At the r2SCAN+U level, Ba3Fe2WO9 in P63mc (at 300 K) shows a κL of 2.7 W m-1 K-1, an isotopically pure lattice thermal conductivity of 2.8 W m-1 K-1, a lattice thermal conductivity κL for 100 nm grains of 2.2 W m-1 K-1, a thermal diffusivity α (lattice only) of 1.1 mm²/s, a volumetric heat capacity at constant volume of 2.47 MJ/(m³ K) and an anharmonic phonon linewidth as a percentage of phonon frequency (weighted by heat capacity) of 2.8.
At the DFT-r2SCAN level, Cd2ZrO4 in Imma shows a reciprocal of the direction-averaged inverse hole effective mass of 1.501 m₀.
According to DFT-r2SCAN, Hg2Zn2OF6 in Fd-3m has an electron Fröhlich coupling constant of 2.22, a polaron binding energy for electrons of 93 meV, a polaronic electron mass of 0.56 m₀, an αh of 6.43 and a ⟨ħω_LO⟩ of 41 meV.
According to r2SCAN+U, K2U3TaO12 in C2/m has a magnitude of the Ta quadrupole coupling constant of 516 MHz and a max. NQR freq. (Ta) of 107 MHz.
According to WC, Ba2SnTiO6 in Fm-3m has a calculated smallest valence-to-conduction band gap at the same k-point of 2.737 eV.
At the Boltzmann transport with scattering in proportion to the density of states (r2SCAN's bands fitted to HSE06's, with spin-orbit coupling) level, Pb2SeS in R-3m (temperature: 900, bands: hse06) shows a S (undoped, T = 900 K, τ⁻¹ ∝ DOS) of -18 uV/K.
According to PBE0-1/3, Mg2SnPbS2Se2 in Cm (-2% uniaxial strain along [001]) has a calculated smallest valence-to-conduction band gap at the same k-point of 2.957 eV.
According to DFT-HSE06, CaNiSi2O6 in C2/c has a calculated band gap of 5.98 eV.
At the DFT-PBEsol level, SbAs3Ag4Se8 in R-3m shows a formation energy per atom of -0.10 eV atom⁻¹.
At the r2SCAN shifted to the HSE06 gap level, CsNaAgF6 in C2 shows a calculated absorption onset energy minus bandgap of 0.02 eV, an absorption threshold for vertical transitions at α = 10 μm⁻¹ of 3.66 eV, an absorption coefficient at 589 nm from direct transitions of 0.00 per μm and a theoretical maximum power conversion efficiency of a 0.5 μm thick solar cell from direct absorption of 4.3 %.
According to DFT-r2SCAN, Sc2TaNbC4 in P2/m has a calculated band gap of 0.00 eV.
According to DFT-r2SCAN, CaAgZn in Ima2 has a formation energy per atom of -0.30 eV atom⁻¹.
At the r2SCAN+rVV10 level, NaCu2VSe4 in P-42m shows a conduction-band density-of-states effective mass of 4.1 m₀, a Nc at 300 K of 2.1e+20 cm^-3, an energy separation to the next conduction band of 0.15 eV, an effective mass (holes) of 0.70 m₀, a hole DOS mass mdh of 1.9 m₀ and a valence-band effective DOS at 300 K of 6.4e+19 cm^-3.
At the r2SCAN+rVV10 with HSE06 band edges level, a niobium-site vacancy in LiNb6Cl19 in Pmma (site 4j at 0.19 0.5 0.28) (remark: further charges may be stable) shows an acceptor ionization energy (0/−1) of 1.09 eV and a (0/−1) acceptor level below the conduction band of 0.59 eV.
At the r2SCAN+U level, K5PuO6 in C2/m shows a formation energy per atom of -2.10 eV atom⁻¹.
At the r2SCAN+rVV10 level, TlIn(BO3)2 in R-3 shows a formation energy per atom of -2.05 eV atom⁻¹.
At the DFT-r2SCAN level, a neutral aluminum-site vacancy in SrAl2As2 in P63/mmc (Al-rich) shows a formation energy before relaxation of 2.81 eV.
At the DFT-HSE06 level, tin substituting for aluminum in amorphous Al40O60 (remark: this method failed its lab check; a learned potential made the glass) shows a CTL standard deviation across sites, (+1/0), relative to E_VBM of 0.42 eV, a CTL standard deviation across sites, (0/-1), relative to E_VBM of 0.31 eV and a CTL standard deviation across sites, (+1/-1), relative to E_VBM of 0.26 eV.
According to DFT-HSE06, interstitial hydrogen complexed with an oxygen-site vacancy in ZnO (zinc(II) oxide) (remark: the atom fills the vacancy; shallow levels aren't counted) has a lowest stable charge state of 1 e.
According to r2SCAN+rVV10, AgCdGaTe3 in Cm has an average Ag vibrational frequency ωav of 81 1/cm, an average Cd vibrational frequency ωav of 95 1/cm, an average Ga vibrational frequency ωav of 155 1/cm and an average Te vibrational frequency ωav of 110 1/cm.
According to MACE-MPA-0 (machine-learned potential), Ba4SiP in P4/mmm has an elastic stiffness constant C44 of 7.47 GPa, a Poisson's ratio (Hill) of 0.329, a longitudinal wave velocity of the polycrystalline aggregate of 3.182 km s⁻¹, a vt (polycrystal) of 1.606 km s⁻¹ and a Debye temperature derived from elastic moduli of 157.3 K.
At the DFT-r2SCAN level, amorphous ZrO2 with a largely disordered RhTi overlayer (remark: a learned potential made the glass) shows a vacuum work function of the electrode cleaved from the insulator of 3.547 eV and a work per unit area to separate the interface without relaxation of 4.348 J/m².
At the r2SCAN with HSE06 band edges level, Zr on La's site in LaY7O12 in C2/c (remark: further charges may be stable) shows an unpaired-spin count for q = +1 of 0.00 and an unpaired-spin count for q = 0 of 1.
According to r2SCAN+rVV10 with HSE06 band edges, hexagonal BN(0001) deposited on ε-GaSe(0001) has a band offset VBM(BN) − VBM(GaSe) of -1.38 eV and a band offset CBM(BN) − CBM(GaSe) of 2.36 eV.
According to r2SCAN+rVV10, Y8Bi3Te4Se in R-3m has a reflectivity (450 nm) of 30 %, a reflectivity (550 nm) of 30 %, a reflectivity (633 nm) of 26 % and a reflectivity (650 nm) of 25 %.
According to DFT-HSE06, Ge substituting for In (11-fold site) in Au7In6Sn2 in R3 (1 in 12) has a ΔE_sub of 0.45 eV.
At the r2SCAN+rVV10 with HSE06 band edges level, Cr on Mg's site in MgZnTeSe in R3m shows a zero-phonon energy for hole capture at a centre of charge -1 of 1.52 eV, a relaxation energy for hole capture in charge state -1 of 0.20 eV, a mean phonon energy ħω for hole capture at q = -1 of 24 meV, a lower bound on the Huang–Rhys factor S for hole capture in charge state -1 of 8.2, a classical activation energy for non-radiative capture of a hole by the defect with charge -1 of 2.18 eV and a PL band maximum ħω_max for radiative capture of a VBM hole in charge state -1 of 1.32 eV.
According to r2SCAN with HSE06 band edges, the magnesium self-interstitial in CaFe2O4-type magnesium aluminum oxide (in the growth that favours it most) (remark: further charges may be stable) has a formation energy at the VBM for charge state +2 of -2.73 eV and a formation energy at the VBM for charge state +1 of 3.27 eV.
According to r2SCAN with HSE06 band edges, Gd5Si3/ZnO(0001) (remark: this method failed its lab check; 4f levels left out) has a Schottky barrier to the conduction band of -0.47 eV and a Schottky barrier to the valence band of 2.97 eV.
According to DFT-r2SCAN, Sc5Sb4S in I4/mmm has a σ_abs/V for a small spherical nanoparticle in water at λ = 400–700 nm of 14 μm²/μm³ and a σ_abs/V for a small spherical nanoparticle in water at λ = 700–1350 nm of 6.3 μm²/μm³.
At the DFT-r2SCAN level, Sc2PtAl3 in P63/mmc shows a C11 of 219 GPa, a C12 of 60.8 GPa, a C13 of 70.1 GPa, a C33 of 255 GPa and a C44 of 89.8 GPa.
According to DFT-r2SCAN, TiNbSb in Pnma has a Re(ε) at 633 nm of 0.63 and an imaginary part of the dielectric function at 633 nm of 23.